Q: What does r²SCAN with spin–orbit coupling give for negative charge carriers (e⁻) in orthorhombic O3SeSr (space group Pnma, orthorhombic)?
A: The peak thermoelectric power factor per relaxation time at 300 K is 16 ×10¹⁰ W/(m K² s), the peak thermoelectric power factor per relaxation time at 600 K is 26 ×10¹⁰ W/(m K² s) and the peak thermoelectric power factor per relaxation time at 900 K is 34 ×10¹⁰ W/(m K² s).

Task: estimate the HSE06 with spin–orbit coupling result for negative charge carriers (e⁻) in monoclinic Ba2Bi2O2S3 (space group C2/m, monoclinic).
Answer: peak thermoelectric power factor per relaxation time at 300 K 18 ×10¹⁰ W/(m K² s), peak thermoelectric power factor per relaxation time at 600 K 30 ×10¹⁰ W/(m K² s) and peak thermoelectric power factor per relaxation time at 900 K 37 ×10¹⁰ W/(m K² s)

Task: estimate the HSE06 with spin–orbit coupling result for electrons in BaMgSiO4 (space group P63).
Answer: peak thermoelectric power factor per relaxation time at 300 K 2.8 ×10¹⁰ W/(m K² s), peak thermoelectric power factor per relaxation time at 600 K 8.6 ×10¹⁰ W/(m K² s) and peak thermoelectric power factor per relaxation time at 900 K 15 ×10¹⁰ W/(m K² s)

Task: estimate the r²SCAN with spin–orbit coupling result for electrons in SrHBr (space group P4/nmm).
Answer: peak thermoelectric power factor per relaxation time at 300 K 4.0 ×10¹⁰ W/(m K² s), peak thermoelectric power factor per relaxation time at 600 K 14 ×10¹⁰ W/(m K² s) and peak thermoelectric power factor per relaxation time at 900 K 30 ×10¹⁰ W/(m K² s)

Q: What does HSE06 with spin–orbit coupling give for hole carriers in orthorhombic AgInSeTe (space group I2_12_12_1, orthorhombic)?
A: The peak thermoelectric power factor per relaxation time at 300 K is 5.8 ×10¹⁰ W/(m K² s), the peak thermoelectric power factor per relaxation time at 600 K is 17 ×10¹⁰ W/(m K² s) and the peak thermoelectric power factor per relaxation time at 900 K is 32 ×10¹⁰ W/(m K² s).

Task: estimate the HSE06 with spin–orbit coupling result for holes in AgInSe2 (space group Pna21).
Answer: maximum PF/τ at 300 K with a Seebeck coefficient of at least 100 μV/K in magnitude 5.0 ×10¹⁰ W/(m K² s)

Task: estimate the HSE06 with spin–orbit coupling result for negative charge carriers (e⁻) in monoclinic BiRuTe (space group P2_1/c, monoclinic).
Answer: peak thermoelectric power factor per relaxation time at 300 K 18 ×10¹⁰ W/(m K² s), peak thermoelectric power factor per relaxation time at 600 K 41 ×10¹⁰ W/(m K² s) and peak thermoelectric power factor per relaxation time at 900 K 59 ×10¹⁰ W/(m K² s)

Q: What does r²SCAN with spin–orbit coupling give for negative charge carriers (e⁻) in orthorhombic Ba2MgP2 (space group Ibam, orthorhombic) (remark: The undoped crystal's own electrons and holes change the coefficient by 10 μV/K or more up to 10¹⁸ per cm³ at 900 K, and the second set's often at heavier doping and lower temperature too. Those values hang on the gap, and on giving electrons and holes the same relaxation time. r2SCAN usually makes a gap too narrow. HSE06 gives these bands a gap of 1.27 eV)?
A: The maximum PF/τ at 300 K with a Seebeck coefficient of at least 100 μV/K in magnitude is 3.0 ×10¹⁰ W/(m K² s) and the maximum PF/τ at 600 K with a Seebeck coefficient of at least 100 μV/K in magnitude is 10 ×10¹⁰ W/(m K² s).